Simulation summary

| Formula | Symmetry | Theory | Remark | Result |
|---|---|---|---|---|
| YHfNO2 | #51 | DFT-PBEsol | - | volume of the conventional unit cell 133.4 Å³; number of formula units Z 2 |
| EuZn2Ge2 | #129 | CHGNet 0.3.0 (machine-learned potential) | - | volume of the conventional unit cell (10 atoms) 200.5 Å³ |
| YInSTe | #160 | optB86b-vdW | - | volume of the conventional unit cell (hexagonal axes, 12 atoms) 354.3 Å³ |
| BaN4 | P42/mnm | DFT (r2SCAN) | - | volume of the conventional unit cell (Z = 4) 382.0 Å³ |
| Zn2Sn2AsBiSb2 | C2 | hybrid DFT (HSE06) | - | volume of the conventional unit cell 491.8 Å³; number of atoms in the cell 16 |
| Nb3W5 | #229 | DFT (r2SCAN) | - | volume of the conventional unit cell 264.8 Å³; number of atoms in the cell 16 |
| Ba2HfNbTe6 | P1 | DFT (r2SCAN) | - | volume of the conventional unit cell 2915 Å³; number of formula units Z 8 |
| delafossite CuAlO2 | R-3m | BLYP | - | volume of the conventional unit cell (hexagonal axes, Z = 3) 128.2 Å³ |
| Mg3PN3 | #194 | DFT-PBEsol | - | volume of the conventional unit cell 182.3 Å³; number of formula units Z 2 |
| Cd3SSeTe | #156 | DFT-PBEsol | - | volume of the conventional unit cell 172.1 Å³; number of atoms in the cell 6 |
| fcc Co | - | DFT-PBEsol | - | volume of the conventional unit cell 41.51 Å³; number of atoms in the cell 4 |
| YGeNO2 | #74 | DFT-PBEsol | - | volume of the conventional unit cell (20 atoms) 214.4 Å³ |
| MgY2GeO6 | #148 | SevenNet-l3i5 (machine-learned potential) | - | volume of the conventional unit cell (hexagonal axes, Z = 3) 342.2 Å³ |
| LaPd2Al3 | P6/mmm | DFT (r2SCAN) | - | volume of the conventional unit cell (6 atoms) 111.5 Å³ |
| alpha-Bi2Mo3O12 | - | DFT-PBE | it relaxed far from the starting structure | volume of the conventional unit cell (Z = 4) 1038 Å³; volume per atom 15.26 Å³ |
| Li2HgBr4 | #39 | hybrid DFT (HSE06) | - | volume of the conventional unit cell 849.4 Å³; number of atoms in the cell 28 |
| In2GaAl3P6 | #156 | DFT-PBEsol | - | volume of the conventional unit cell (Z = 1) 263.6 Å³; volume per atom 21.96 Å³ |
| (SF2)(N3S3F3) | #1 | r²SCAN+D4 | - | volume of the conventional unit cell (12 atoms) 195.5 Å³; volume per atom 16.29 Å³ |
| Ge2C | #164 | GFN1-xTB (tight binding) | - | volume of the conventional unit cell (Z = 2) 106.5 Å³; volume per atom 17.75 Å³ |
| cubic perovskite AgMgF3 | #221 | DFT (r2SCAN) | - | volume of the conventional unit cell 59.80 Å³; number of formula units Z 1 |
| HfTi2Zn3 | P-3m1 | r²SCAN+D3(BJ) | - | volume of the conventional unit cell (Z = 1) 94.52 Å³ |
| ScHf2Pd3 | Imma | DFT (r2SCAN) | - | volume of the conventional unit cell 439.0 Å³; number of atoms in the cell 24 |
| MgRu2Al3 | #123 | DFT (r2SCAN) | - | volume of the conventional unit cell (6 atoms) 88.30 Å³ |
| MgBiS2I | C2/m | DFT (LDA) | - | volume of the conventional unit cell (20 atoms) 493.7 Å³ |